DFT results

With r2SCAN meta-GGA, we obtain for Sc4SiAsS2 (space group P2/m, monoclinic) a CIELAB lightness of 69, a CIELAB a* of 0.00, a b* (CIELAB color) of 5 and a chroma in the CIE L*a*b* colour space of 5.
Calculations on Tm2MgGe2 (space group P4/mbm, tetragonal) with r2SCAN meta-GGA yield a CIELAB lightness of 75, a CIELAB a* of -2, a b* (CIELAB color) of 1 and a chroma in the CIE L*a*b* colour space of 2.
With r2SCAN meta-GGA, we obtain for ScZr (space group Pnma, orthorhombic) a CIELAB lightness of 80, a CIELAB a* of 2, a b* (CIELAB color) of -3 and a chroma in the CIE L*a*b* colour space of 4.
With r2SCAN meta-GGA, we obtain for Ba2PdAuAl6 (space group R-3m, rhombohedral) a CIELAB lightness of 79, a CIELAB a* of 2, a b* (CIELAB color) of 0.00 and a chroma in the CIE L*a*b* colour space of 2.
With r2SCAN meta-GGA, we obtain for Sr2Pd6AuGe (space group C2/m, monoclinic) a CIELAB lightness of 79, a CIELAB a* of -2, a b* (CIELAB color) of 3 and a chroma in the CIE L*a*b* colour space of 3.
Calculations on Zr2TiN2 (space group C2/m) with r2SCAN meta-GGA yield a CIELAB lightness of 77, a CIELAB a* of 2, a b* (CIELAB color) of 1 and a chroma in the CIE L*a*b* colour space of 2.
Calculations on HfTaMnRu (space group P4mm, tetragonal) with r2SCAN meta-GGA yield a CIELAB lightness of 78, a CIELAB a* of 1, a b* (CIELAB color) of -3 and a chroma in the CIE L*a*b* colour space of 3.
With r2SCAN meta-GGA, we obtain for CaRh6SbAs3 (space group P-6m2, hexagonal) a CIELAB lightness of 77, a CIELAB a* of -3, a b* (CIELAB color) of 2 and a chroma in the CIE L*a*b* colour space of 4.
With r2SCAN meta-GGA, we obtain for HfTa2Si (space group Cmcm, orthorhombic) a CIELAB lightness of 77, a CIELAB a* of 1, a b* (CIELAB color) of 1 and a chroma in the CIE L*a*b* colour space of 2.
Calculations on MgZr (space group P4/nmm, tetragonal) with r2SCAN meta-GGA yield a CIELAB lightness of 84, a CIELAB a* of -1, a b* (CIELAB color) of 2 and a chroma in the CIE L*a*b* colour space of 2.
With r2SCAN meta-GGA, we obtain for Rh2FeSn (space group I4/mmm, tetragonal) a CIELAB lightness of 80, a CIELAB a* of -3, a b* (CIELAB color) of -1 and a chroma in the CIE L*a*b* colour space of 3.
With r2SCAN meta-GGA, we obtain for CuAg2Zn5 (space group I4/mmm, tetragonal) a CIELAB lightness of 85, a CIELAB a* of 3, a b* (CIELAB color) of 1 and a chroma in the CIE L*a*b* colour space of 3.
With r2SCAN meta-GGA, we obtain for La3Mg2In4 (space group C2/m) a CIELAB lightness of 78, a CIELAB a* of 1, a b* (CIELAB color) of 1 and a chroma in the CIE L*a*b* colour space of 1.
With r2SCAN meta-GGA, we obtain for Sr2Ru3B5 (space group C2, monoclinic) a CIELAB lightness of 70, a CIELAB a* of -2, a b* (CIELAB color) of 0.00 and a chroma in the CIE L*a*b* colour space of 2.
Calculations on IrBe5 (space group F-43m, cubic) with r2SCAN meta-GGA yield a CIELAB lightness of 58, a CIELAB a* of -12, a b* (CIELAB color) of -12 and a chroma in the CIE L*a*b* colour space of 17.
With r2SCAN meta-GGA, we obtain for CaY2Al2 (space group P4/mbm, tetragonal) a CIELAB lightness of 78, a CIELAB a* of 1, a b* (CIELAB color) of 16 and a chroma in the CIE L*a*b* colour space of 16.